First-principles data

Within r2SCAN+rVV10, BaB2H6 (R3m) is found to have an E_f of -0.45 eV/atom.
CrRh3 (Pm-3m) was studied in r2SCAN, where its lowest optical phonon frequency at Γ (imaginary shown as negative) equals 170.4 cm-1.
Li3Ce2USe6 (C2/m) was studied in r2SCAN, where its electron DOS effective mass equals 0.79 m_e, its Nc at 300 K equals 1.8e+19 per cm³, its spacing of the two lowest conduction bands in the spin channel of the CBM equals 0.22 eV, its separation between Ec↑ and Ec↓ equals 0.32 eV, its hole effective mass equals 8.5 m_e and its valence-band density-of-states effective mass equals 8.9 m_e.
Within r2SCAN+U, Fr3CrF6 (Fm-3m) is found to have an energy above the convex hull of 0.0 meV per atom, a density ρ of 6.31 g/cm3 and an energy of formation including the spin-orbit interaction of -3.044 eV/atom.
Within PET-OMAD-S (machine-learned potential), NbMoSi (Fmmm) is found to have an isotropic shear modulus μ (Hill approximation) of 96.22 GPa, a Hill Young's modulus EH of 248.0 GPa, a Voigt-Reuss-Hill Poisson ratio ν_VRH of 0.289, a longitudinal sound speed in the polycrystalline material of 6.369 km s⁻¹, a transverse sound velocity vt of the polycrystalline aggregate of 3.471 km s⁻¹ and a Debye characteristic temperature from elastic data of 467.0 K.
Fe3Rh3Pd2 (Immm) was studied in r2SCAN, where its Vzz(Pd) equals 2.84 ×10²¹ V/m², its asymmetry parameter of the electric field gradient at Pd equals 0.01, its abs(CQ) for Pd equals 45.2 MHz and its highest Pd NQR frequency equals 13.6 MHz.
SnBi (P4/nmm) was studied in r2SCAN+rVV10, where its real permittivity ε′ at 633 nm equals -9.3 and its imaginary dielectric function ε2(633 nm) equals 31.
YScAu (Pnma) was studied in r2SCAN, where its Y-4d N(EF) per eV per Y atom equals 0.78, its Sc-3d N(EF) per eV per Sc atom equals 0.59 and its Au-5d N(EF) per eV per Au atom equals 0.050.
Within r2SCAN, gamma-brass Cu9In4 is found to have a G of 54.5 GPa, a Young modulus of 142 GPa, a ν of 0.30, a density ρ of 9.11 g/cm3, a bulk modulus of 121 GPa and an A^U of 0.00.
SrNiZn2Ga (Imm2) was studied in r2SCAN, where its abs(CQ) for Ni equals 4.11 MHz, its highest Ni NQR frequency equals 2.31 MHz, its Vzz(Ga) equals 3.95 ×10²¹ V/m², its asymmetry parameter of the electric field gradient at Ga equals 0.43, its abs(CQ) for Ga equals 16.4 MHz and its highest Ga NQR frequency equals 8.42 MHz.
MgSn5 (P-62m) (+1.5% axial strain in the [0001] direction) was studied in PET-MAD-S 1.6 (machine-learned potential), where its lowest optical phonon frequency at Γ (imaginary shown as negative) equals -33.52 cm-1.
Within r2SCAN+U, LaBi3Fe4O12 (Pm) is found to have an absolute local spin moment on Fe including SOC of 3.93 μB.
Fe2Pt9In (P4/mmm) was studied in r2SCAN, where its avg. Bader charge (Fe) equals 1.06 e, its avg. Bader charge (Pt) equals -0.36 e and its avg. Bader charge (In) equals 1.12 e.
Within r2SCAN+DMFT at 600 K with a fixed double counting, FeNiB (Fmmm) (double counting: fixed, bands: r2scan, kelvin: 600) is found to have a share of the density of states projected onto magnetic ions at the poorer gap edge in dynamical mean-field theory (0 if there is no gap or a wide band sets it) of 0.00 %.
Within PBEsol, with the gap widened to HSE06's, LiSbO3 (R-3) is found to have a high-frequency dielectric constant with the band gap corrected to the HSE06 value of 3.2 and a static dielectric constant with the band gap corrected to the HSE06 value of 10.2.
Within r2SCAN, ordered Ba1.5Ca0.5TcN3 (P-3m1) is found to have an avg. Bader charge (Ba) of 1.48 e, an avg. Bader charge (Ca) of 1.54 e, an avg. Bader charge (Tc) of 1.18 e and an avg. Bader charge (N) of -1.39 e.
Within r2SCAN+U+rVV10, TlFeBr3 (Pnma) (absolute temperature 300 K) is found to have a cubic anharmonic force as a percentage of the harmonic force at classical thermal displacements of 24, a percent 4-phonon contribution to τ⁻¹ of heat-carrying phonons of 15 and a tunnelling contribution as a percentage of thermal conductivity of 24.
LaMnIrSi2 (I-4m2) was studied in r2SCAN+SOC, where its anisotropy constant K equals 2.28 MJ/m³ and its E_MCA equals 1.3 meV per magnetic atom.
Within r2SCAN+rVV10 with HSE06 band edges, samarium incorporated on the cadmium sublattice in ordered Cd0.5Zn0.5Te (I-42d) (growth conditions most conducive to defect formation) is found to have a formation energy in the +1 charge state with the Fermi level at the valence band maximum of 0.40 eV, a formation energy in the 0 charge state with the Fermi level at the valence band maximum of 2.26 eV and a formation energy in the -1 charge state with the Fermi level at the valence band maximum of 4.17 eV.
Within r2SCAN shifted to the HSE06 gap, Rb4SrF6 (R-3c) is found to have an ordinary refractive index at 589 nm of 1.43 and an index of refraction along c at a wavelength of 589 nm of 1.44.
Within r2SCAN, Ag6(TeO6)(O2) (R-3) is found to have an energy above the convex hull of 42 meV per atom, a crystal binding energy relative to isolated atoms of 3.19 eV/atom, a density ρ of 7.20 g/cm3 and an energy of formation including the spin-orbit interaction of -0.372 eV/atom.
A hydrogen interstitial defect in Au2O3 (Fdd2) was studied in r2SCAN with HSE06 band edges (remark: further charges may be stable), where its number of singly occupied orbitals in the +1 charge state equals 0.00 and its number of singly occupied orbitals in the 0 charge state equals 1.
Li2SrSiTe4 (I-42m) was studied in r2SCAN, where its total magnetic moment per atom equals 0.00 μB per atom.
P4/nmm PrOI(001) on Pm-3m SrTiO3(100) was studied in r2SCAN+rVV10, where its ideal work of separation (W_sep) equals 0.395 J/m², its minimum interfacial distance equals 3.18 Å and its interface dipole potential equals -0.818 eV.